Simulation summary

At the HSE12 level, AuRh7 (Fm-3m) shows a unit cell volume (32 atoms) of 445.5 Å³. According to PBE, LaFeSi (P4/nmm) has a unit cell volume (Z = 2) of 122.2 Å³. According to PBEsol, RuPdCuGa (Pmmm) has a unit cell volume of 52.69 Å³ and a number of atoms in the cell of 4. According to HSE06, ScAsS4 (I-4) (remark: doubtful: it relaxed to a cell whose proportions differ from the given one's by over 8%) has a volume of the unit cell of 327.0 Å³ and a number of formula units Z of 2. According to MACE-MPA-0 (machine-learned potential), MgGeAs2 (I-42d) has a unit cell volume of 410.2 Å³ and a number of formula units Z of 4. According to r2SCAN+D3(BJ)-ATM, In3Al2Sb5 (Imm2) has a volume of the unit cell of 646.4 Å³ and a number of formula units Z of 2. According to PET-OMat-S (machine-learned potential), NbMo3N4 (P2/m) has a volume of the unit cell of 82.35 Å³ and a number of formula units Z of 1. According to r2SCAN+rVV10, K2NiTe2 (Immm) has a conventional cell volume (Z = 2) of 305.3 Å³. At the r2SCAN level, Ba3MoO6 (P21/c) shows a unit cell volume (20 atoms) of 337.8 Å³. At the r2SCAN level, CoGaGe (P4/nmm) shows a conventional cell volume (6 atoms) of 85.14 Å³. According to PBEsol, ZnGeO3 (Amm2) has a volume of the conventional unit cell (Z = 2) of 143.0 Å³. At the PBE+D3(BJ) level, Hf2ZrSe4Te2 (C2/m) shows a unit-cell volume of 467.7 Å³, a number of atoms in the cell of 18 and a volume per atom of 25.98 Å³.